Calculated properties

1. orthorhombic InGaSeS2 in Cmc21, no. 36: r²SCAN+rVV10 average volume per atom 23.3 Å3/atom